Task: estimate the r2SCAN result for monoclinic Y3Au7Ge4 in C2/m, #12.
Answer: resistivity times mean free path along worst axis 35.3 ×10⁻¹⁶ Ω m²